Calculated properties

At the DFT-r2SCAN level, N$_3$Y$_4$ in Pm-3m shows a cell volume V (Z = 1) of 117.6 Å³.